DFT results

When hexagonal InMo3Te3 (P6_3/m) is calculated with r2SCAN+rVV10, the unscreened plasma energy of free electrons is 1.55 eV, the least unscreened plasma energy over polarisations is 0.24 eV, the lowest plasmon is 0.57 eV, the interband onset is 0.90 eV, the width of clear window above plasmon is 0.33 eV and the sunlight absorbed by an opaque piece is 54 %.
When Th2Zn17-type Sm2Fe15Al2 (R-3m) is calculated with r2SCAN meta-GGA, the states at the Fermi level per eV per atom of its element (Sm 5d) is 0.50, the states at the Fermi level per eV per atom of its element (Fe 3d) is 0.60 and the states at the Fermi level per eV per atom of its element (Al 3p) is 0.28.
We ran r2SCAN meta-GGA on cubic Ba2PtAu (Fm-3m) and found that its interband ε2 (0.5 eV) is 0.08, its interband ε2 (0.75 eV) is 0.26, its interband ε2 (1 eV) is 2.9, its interband ε2 (1.25 eV) is 3.5, its interband ε2 (1.5 eV) is 3.8 and its interband ε2 (2 eV) is 6.9.
We ran r2SCAN+rVV10 shifted to the HSE06 gap on Cs3Y3ZrSe8 (R-3m) and found that its refractive index at 589 nm (across c) is 2.63 and its refractive index at 589 nm (along c) is 2.40.